First-principles data

When YNi2Si2 (space group I4/mmm) is calculated with DFT-PBE, the crystal density is 5.79 g/cm^3, the energy relative to competing phases is -68 meV/atom, the E_coh is 5.43 eV atom⁻¹ and the DOS at E_F is 0.64 per eV per atom.
When Y2RuRhI (space group P63mc) is calculated with r²SCAN+rVV10, the crystal density is 6.55 g/cm^3, the E_coh is 5.28 eV atom⁻¹ and the DOS at E_F is 0.648 per eV per atom.
We ran r²SCAN+rVV10 on Ta3Ga2 (space group P4/mbm) and found that its crystal density is 13.92 g/cm^3, its energy relative to competing phases is -42 meV/atom, its E_coh is 6.60 eV atom⁻¹ and its DOS at E_F is 0.29 per eV per atom.
We ran DFT-PBE on lithium bismuthate (space group R-3c) (remark: without LO-TO splitting) and found that its highest Γ-point phonon frequency is 585 cm⁻¹.